Simulation summary

- CdZnBi4 (F222): PBE volume of the unit cell 808.8 Å³, number of atoms in the cell 24
- NbWS$_4$ (P-6m2): GFN1-xTB (tight binding) volume of the unit cell 100.8 Å³, number of formula units Z 1
- KOsF$_8$ (P4/nmm): r2SCAN volume of the unit cell 265.6 Å³, number of atoms in the cell 20, volume per atom 13.28 Å³
- D019 Ti3In (P63/mmc): r2SCAN volume of the unit cell 143.8 Å³, number of formula units Z 2
- CdAs$_2$ (cadmium diarsenide) (I4$_1$22): PBEsol volume of the unit cell 296.0 Å³, number of formula units Z 4, volume per atom 24.67 Å³
- CsCu$_2$MoBr$_8$ (C2/m): r2SCAN+U+rVV10 volume of the unit cell (24 atoms) 749.5 Å³
- SnSi$_2$Ge$_3$ (I-4m2): PBEsol volume of the unit cell 282.9 Å³, number of atoms in the cell 12
- MnRh$_2$In (R-3m): SevenNet-0 (machine-learned potential) volume of the unit cell (hexagonal axes, Z = 3) 187.5 Å³